Simulation summary

| formula | space group | method | result |
|---|---|---|---|
| Sn₂Ir₄Ru₄Pr₃CsSi₆ | P-4m2, no. 115 | r²SCAN | volume of the conventional unit cell (20 atoms) 405.6 Å³; volume per atom 20.28 Å³ |
| LaYPdAu intermetallic | Amm2, no. 38 | r²SCAN | volume of the conventional unit cell (8 atoms) 199.6 Å³; volume per atom 24.95 Å³ |
| Fr3PaSe8 | I-42m | r2SCAN+rVV10 | volume of the conventional unit cell (Z = 2) 883.4 Å³ |
| Gd3Sc3TeO12 | R3 | HSE | volume of the conventional unit cell (hexagonal axes, Z = 3) 726.5 Å³ |
| InAgCs₂Cl₆ double perovskite | Fm-3m, no. 225 | PBE+D3(BJ) | volume of the conventional unit cell 1173 Å³; number of atoms in the cell 40 |
| scandium magnesium nitride (Sc₃Mg₇N₂) | P6₃/mmc, no. 194 | r²SCAN | volume of the conventional unit cell 457.4 Å³; number of formula units Z 2; volume per atom 19.06 Å³ |
| strontium copper phosphide (SrCu₄P₃) | P4/mmm, no. 123 | PET-OMat-S (machine-learned potential) | volume of the conventional unit cell 124.2 Å³; number of atoms in the cell 8; volume per atom 15.52 Å³ |
| TaRuFeAl intermetallic | F-43m, no. 216 | r2SCAN+rVV10 | volume of the conventional unit cell 217.9 Å³; number of atoms in the cell 16 |
| BaMg intermetallic | Pm-3m, no. 221 | r²SCAN | volume of the conventional unit cell (2 atoms) 84.10 Å³ |
| Mo₃CP₂ | R32, no. 155 | OFR2 | volume of the conventional unit cell (hexagonal axes) 234.3 Å³; number of atoms in the cell 18; volume per atom 13.02 Å³ |
| magnesium zinc telluride (Mg₃ZnTe₄) | P-43m, no. 215 | PET-OMAD-S (machine-learned potential) | volume of the conventional unit cell 255.6 Å³; number of formula units Z 1 |
| BaNi4O8 | R-3m | r²SCAN | volume of the conventional unit cell (hexagonal axes, 39 atoms) 529.6 Å³; volume per atom 13.58 Å³ |
| Rh₃CuAl₄ intermetallic | P4/mmm, no. 123 | SevenNet-0 (machine-learned potential) | volume of the conventional unit cell (8 atoms) 107.7 Å³; volume per atom 13.46 Å³ |
| AuAgKCsCl₆ | F-43m, no. 216 | PET-OMAD-S (machine-learned potential) | volume of the conventional unit cell 1030 Å³; number of formula units Z 4 |
| SbAsSe₃ | P2₁/c, no. 14 | r2SCANh | volume of the conventional unit cell 600.6 Å³; number of atoms in the cell 20; volume per atom 30.03 Å³ |
| CoAl₅B₆O₁₈ | P2₁/c, no. 14 | r²SCAN | volume of the conventional unit cell 474.0 Å³; number of atoms in the cell 60; volume per atom 7.900 Å³ |
| Pr2WC2 | P42/mnm | r²SCAN | volume of the conventional unit cell (Z = 4) 358.8 Å³ |
| Mo₃Ag intermetallic | Pm-3n, no. 223 | PET-OMAD-S (machine-learned potential) | volume of the conventional unit cell (Z = 2) 123.4 Å³; volume per atom 15.42 Å³ |
| RuRh₅Al₆ intermetallic | Immm, no. 71 | r²SCAN | volume of the conventional unit cell 316.1 Å³; number of atoms in the cell 24 |
| Ti₂ZnAl₃ intermetallic | P2/m, no. 10 | PET-OMAD-S (machine-learned potential) | volume of the conventional unit cell (6 atoms) 91.55 Å³ |
| TiOCl | Pmmn, no. 59 | optB88-vdW | volume of the conventional unit cell (Z = 2) 97.74 Å³ |
| WPtNi₆ intermetallic | P4/mmm, no. 123 | HSE | volume of the conventional unit cell 93.24 Å³; number of atoms in the cell 8 |
| Fe2SeTe | P-6m2 | SevenNet-0 (machine-learned potential) | volume of the conventional unit cell 69.44 Å³; number of formula units Z 1 |
| manganese carbide (Mn₂C) | P-3m1, no. 164 | r²SCAN | volume of the conventional unit cell 31.20 Å³; number of formula units Z 1; volume per atom 10.40 Å³ |